DFT results

r2SCAN+rVV10 predicts that trigonal La<sub>2</sub>Co<sub>3</sub> (P-3m1) has a L* (CIELAB colour) of 80, a redness (a*) of -1, a CIE b* of 2 and a chroma in the CIE L*a*b* colour space of 3. r2SCAN, from the optical spectrum predicts that rhombohedral Ag<sub>2</sub>AlO<sub>2</sub> (R-3m) has a Drude plasma energy ħω_p of 3.73 eV. r2SCAN with HSE06 band edges predicts that NiGe on top of InGaAs<sub>2</sub> (001) (remark: this method failed a lab check: a barrier's change between two contacts on one III–V crystal; this method failed a lab check: a barrier's change between two nitrides or other such compounds on Si or Ge) has an n-type Schottky barrier of -0.0823 eV and a p-type Schottky barrier of 0.601 eV. r2SCAN+SOC gives Y3MnO (P4/mbm) a magnetic moment per atom of 0.69 μ_B/atom.